Calculated properties

formula & space group & theory & result \\
\hline
monoclinic Sc$_6$GeAs$_3$S$_2$ & #12 & r2SCAN & mean Bader charge on scandium atoms 1.66 e; mean Bader charge on germanium atoms -1.81 e; mean Bader charge on arsenic atoms -1.72 e; mean Bader charge on sulfur atoms -1.50 e \\
monoclinic Sc$_4$Mo$_2$C$_3$S$_3$ & #15 & r2SCAN & mean Bader charge on scandium atoms 1.71 e; mean Bader charge on molybdenum atoms 1.25 e; mean Bader charge on carbon atoms -1.83 e; mean Bader charge on sulfur atoms -1.28 e \\